Computed values

Task: estimate the r2SCAN+SOC result for electron transport in magnesium osmium boride MgOs₃B₄ (Cmcm) (remark: The undoped crystal's own electrons and holes change the coefficient by 10 μV/K or more up to 10²¹ per cm³ at 300 K, up to 10²¹ at 600 K and up to 10²¹ at 900 K, and the second set's often at heavier doping and lower temperature too. Those values, of which some even have their sign reversed, hang on the overlap, and on giving electrons and holes the same relaxation time. r2SCAN can close a real gap. HSE06 gives these bands no gap).
Answer: thermopower at 300 K for a doping level of 1e+18 cm⁻³ 1 uV/K and thermopower at 300 K for a doping level of 1e+21 cm⁻³ 4 uV/K

Q: What does HSE06+SOC give for valence-band holes in strontium calcium platinum oxide Sr₃CaPtO₆ (R3̄c) (remark: The holes are so heavy that they may hop rather than move in bands, which the calculation assumes)?
A: The thermopower at 300 K for a doping level of 1e+18 cm⁻³ is 733 uV/K, the thermopower at 300 K for a doping level of 1e+19 cm⁻³ is 535 uV/K, the thermopower at 300 K for a doping level of 1e+20 cm⁻³ is 338 uV/K and the thermopower at 300 K for a doping level of 1e+21 cm⁻³ is 149 uV/K.

Q: What does r2SCAN+SOC give for valence-band holes in β-indium(II) selenide (remark: The undoped crystal's own electrons and holes change the coefficient by 10 μV/K or more up to 10¹⁸ per cm³ at 900 K, and the second set's often at heavier doping and lower temperature too. Those values hang on the gap, and on giving electrons and holes the same relaxation time. r2SCAN usually makes a gap too narrow. HSE06 gives these bands a gap of 1.18 eV)?
A: The thermopower at 300 K for a doping level of 1e+18 cm⁻³ is 425 uV/K, the thermopower at 300 K for a doping level of 1e+19 cm⁻³ is 234 uV/K and the thermopower at 300 K for a doping level of 1e+20 cm⁻³ is 82 uV/K.

Q: What does HSE06+SOC give for electron transport in Cu₃NbTe₃S (R3m)?
A: The thermopower at 300 K for a doping level of 1e+18 cm⁻³ is -609 uV/K, the thermopower at 300 K for a doping level of 1e+19 cm⁻³ is -411 uV/K, the thermopower at 300 K for a doping level of 1e+20 cm⁻³ is -220 uV/K and the thermopower at 300 K for a doping level of 1e+21 cm⁻³ is -67 uV/K.

Q: What does HSE06+SOC give for electron transport in Ni3Ti-type ZrPt₃?
A: The thermopower at 300 K for a doping level of 1e+18 cm⁻³ is -2 uV/K, the thermopower at 300 K for a doping level of 1e+19 cm⁻³ is -2 uV/K, the thermopower at 300 K for a doping level of 1e+20 cm⁻³ is -3 uV/K and the thermopower at 300 K for a doping level of 1e+21 cm⁻³ is -1 uV/K.

Task: estimate the HSE06+SOC result for valence-band holes in PNF₂ (Cmc2₁).
Answer: thermopower at 300 K for a doping level of 1e+18 cm⁻³ 793 uV/K, thermopower at 300 K for a doping level of 1e+19 cm⁻³ 595 uV/K, thermopower at 300 K for a doping level of 1e+20 cm⁻³ 397 uV/K and thermopower at 300 K for a doping level of 1e+21 cm⁻³ 202 uV/K

Q: What does r2SCAN+SOC give for electron transport in NaBS₂O₈ (P2/c)?
A: The thermopower at 300 K for a doping level of 1e+18 cm⁻³ is -426 uV/K, the thermopower at 300 K for a doping level of 1e+19 cm⁻³ is -233 uV/K and the thermopower at 300 K for a doping level of 1e+20 cm⁻³ is -79 uV/K.

Task: estimate the HSE06+SOC result for valence-band holes in BaCdAsF (P4/nmm).
Answer: thermopower at 300 K for a doping level of 1e+18 cm⁻³ 486 uV/K, thermopower at 300 K for a doping level of 1e+19 cm⁻³ 290 uV/K, thermopower at 300 K for a doping level of 1e+20 cm⁻³ 120 uV/K and thermopower at 300 K for a doping level of 1e+21 cm⁻³ 45 uV/K

Task: estimate the HSE06+SOC result for valence-band holes in Li₄(OH)₃Cl (P2₁/m) (remark: The holes are so heavy that they may hop rather than move in bands, which the calculation assumes).
Answer: thermopower at 300 K for a doping level of 1e+18 cm⁻³ 755 uV/K, thermopower at 300 K for a doping level of 1e+19 cm⁻³ 557 uV/K, thermopower at 300 K for a doping level of 1e+20 cm⁻³ 362 uV/K and thermopower at 300 K for a doping level of 1e+21 cm⁻³ 186 uV/K

Task: estimate the r2SCAN+SOC result for electrons in NaZr2(PO4)3 (R-3c) (remark: The electrons are so heavy that they may hop rather than move in bands, which the calculation assumes).
Answer: thermopower at 300 K for a doping level of 1e+18 cm⁻³ -720 uV/K, thermopower at 300 K for a doping level of 1e+19 cm⁻³ -522 uV/K, thermopower at 300 K for a doping level of 1e+20 cm⁻³ -322 uV/K and thermopower at 300 K for a doping level of 1e+21 cm⁻³ -116 uV/K

Q: What does r2SCAN+SOC give for valence-band holes in strontium scandium aluminum selenide Sr₂ScAlSe₅ (Cmc2₁)?
A: The thermopower at 300 K for a doping level of 1e+18 cm⁻³ is 489 uV/K, the thermopower at 300 K for a doping level of 1e+19 cm⁻³ is 297 uV/K, the thermopower at 300 K for a doping level of 1e+20 cm⁻³ is 139 uV/K and the thermopower at 300 K for a doping level of 1e+21 cm⁻³ is 37 uV/K.

Q: What does r2SCAN+SOC give for electron transport in silver copper sulfide Ag₃CuS₂ (I4₁/a)?
A: The thermopower at 300 K for a doping level of 1e+18 cm⁻³ is -454 uV/K, the thermopower at 300 K for a doping level of 1e+19 cm⁻³ is -271 uV/K, the thermopower at 300 K for a doping level of 1e+20 cm⁻³ is -137 uV/K and the thermopower at 300 K for a doping level of 1e+21 cm⁻³ is -32 uV/K.

Task: estimate the r2SCAN+SOC result for valence-band holes in In₃AsSe₃ (Pmn2₁) (remark: The undoped crystal's own electrons and holes change the coefficient by 10 μV/K or more up to 10¹⁸ per cm³ at 600 K and up to 10¹⁹ at 900 K, and the second set's often at heavier doping and lower temperature too. Those values, of which some even have their sign reversed, hang on the gap, and on giving electrons and holes the same relaxation time. r2SCAN usually makes a gap too narrow. HSE06 gives these bands a gap of 1.01 eV).
Answer: thermopower at 300 K for a doping level of 1e+18 cm⁻³ 556 uV/K, thermopower at 300 K for a doping level of 1e+19 cm⁻³ 359 uV/K, thermopower at 300 K for a doping level of 1e+20 cm⁻³ 168 uV/K and thermopower at 300 K for a doping level of 1e+21 cm⁻³ 33 uV/K

Task: estimate the r2SCAN+SOC result for electrons in La3PtGa5O14 (P321) (remark: The electrons are so heavy that they may hop rather than move in bands, which the calculation assumes).
Answer: thermopower at 300 K for a doping level of 1e+18 cm⁻³ -716 uV/K, thermopower at 300 K for a doping level of 1e+19 cm⁻³ -517 uV/K, thermopower at 300 K for a doping level of 1e+20 cm⁻³ -319 uV/K and thermopower at 300 K for a doping level of 1e+21 cm⁻³ -124 uV/K

Q: What does r2SCAN+SOC give for holes in wurtzite BAs (P63mc)?
A: The thermopower at 300 K for a doping level of 1e+18 cm⁻³ is 356 uV/K, the thermopower at 300 K for a doping level of 1e+19 cm⁻³ is 178 uV/K and the thermopower at 300 K for a doping level of 1e+20 cm⁻³ is 76 uV/K.

Q: What does r2SCAN+SOC give for holes in β-MgAgSb (P4/nmm) (remark: The undoped crystal's own electrons and holes change the coefficient by 10 μV/K or more up to 10²¹ per cm³ at 300 K, up to 10²¹ at 600 K and up to 10²¹ at 900 K, and the second set's often at heavier doping and lower temperature too. Those values hang on the overlap, and on giving electrons and holes the same relaxation time. r2SCAN can close a real gap. HSE06 gives these bands no gap)?
A: The thermopower at 300 K for a doping level of 1e+18 cm⁻³ is 7 uV/K, the thermopower at 300 K for a doping level of 1e+19 cm⁻³ is 7 uV/K, the thermopower at 300 K for a doping level of 1e+20 cm⁻³ is 8 uV/K and the thermopower at 300 K for a doping level of 1e+21 cm⁻³ is 9 uV/K.